| Formula | Space group | System | Method | Remark | Result |
|---|---|---|---|---|---|
| orthorhombic CsCuCdS2 | Cmme | - | r2SCAN meta-GGA | - | lowest optical phonon at the zone centre (negative if imaginary) 25.31 cm⁻¹; mean electronic relative permittivity 4.544; long-wavelength refractive index (mean over directions) 2.132 |
| monoclinic Fe3RhAs4 | Pm | - | r2SCAN meta-GGA | - | bulk modulus 93 GPa |
| monoclinic ordered Hf0.5Ti0.5Pd2 | C2/m | - | r2SCAN meta-GGA | - | volume 16.0 Å³/atom |
| orthorhombic CsVO2(NO3)2 | P2_12_12_1 | - | r2SCAN meta-GGA | - | electrons per atom (filled shells, Cs 5p) 6.0; band centre from the valence band top (filled shells, Cs 5p) -5.44 eV; electrons per atom (filled shells, V 3d) 2.9; band centre from the valence band top (filled shells, V 3d) -3.32 eV; electrons per atom (filled shells, N 2p) 1.8; band centre from the valence band top (filled shells, N 2p) -7.56 eV |
| Co2PdTa4S12 | C2/m | - | r2SCAN+rVV10 | - | elastic constant (C11) 43.6 GPa; elastic constant (C12) 14.7 GPa; elastic constant (C13) 17.0 GPa; elastic constant (C22) 197 GPa; elastic constant (C23) 20.9 GPa; elastic constant (C33) 146 GPa |
| Pr2ZrSe5 | Pnma | - | r2SCAN meta-GGA | 4f levels left out | calculated least direct gap 1.04 eV |
| tetragonal CuCo2Al3 | I4/mmm | - | r2SCAN meta-GGA | - | density of states within about 0.4 eV of the Fermi level 0.471 states/eV per atom |
| tetragonal ordered Sr0.5Ca0.5Mg | P4/mmm | - | r2SCAN meta-GGA | - | interband ε2 (3 eV) 4.8; interband ε2 (5 eV) 1.7 |
| orthorhombic CaY2S4 | Pnma | point defect Y_i | DD-RSH-CAM | further charges may be stable | transition level above valence band (+2/+1) 2.54 eV; transition level below conduction band (+2/+1) 0.43 eV |
| tetragonal Cu4Zn3Al | I4/mmm | - | r2SCAN meta-GGA | - | states at the Fermi level per eV per atom of its element (Cu 3d) 0.060; states at the Fermi level per eV per atom of its element (Zn 3d) 0.007; states at the Fermi level per eV per atom of its element (Al 3p) 0.33 |
| tetragonal ordered AlSb0.5As0.5 | P-4m2 | point defect C_As, in the growth limit that most favours this defect | r2SCAN+rVV10 with HSE06 band edges | - | formation energy with Fermi level at valence band top (charge 0) 2.01 eV; formation energy with Fermi level at valence band top (charge -1) 2.06 eV |
| Rh3PdB2 | Pm | - | r2SCAN meta-GGA | - | elastic constant (C11) 260 GPa; elastic constant (C12) 223 GPa; elastic constant (C13) 210 GPa; elastic constant (C22) 271 GPa; elastic constant (C23) 187 GPa; elastic constant (C33) 335 GPa |